Computed values

At the PET-OMat-S (machine-learned potential) level, CoNi3Cu2 intermetallic (space group No. 99) shows a unit-cell volume (6 atoms) of 66.60 Å³.
At the DFT (r2SCAN) level, KBC7 (space group No. 38) shows a unit cell volume (Z = 2) of 236.3 Å³.